[r2SCAN, on the structure from HSE06] TaNS (space group R-3m): high-frequency dielectric constant calculated with r2SCAN = 8.76
[r2SCAN, on the structure from r2SCANh] Ge2Si (space group P42/ncm): high-frequency dielectric constant calculated with r2SCAN = 13.17